{"compound": "trigonal AlCo2Si2", "space_group": "P-3m1, trigonal", "system": "Ge at infinite dilution", "method": "DFT (r2SCAN)", "Ge solution energy E_sol [eV]": 0.58, "solution energy of Ge at the solubility limit [eV]": 0.58, "change in crystal volume on incorporating a single germanium impurity [Å3]": 2.8}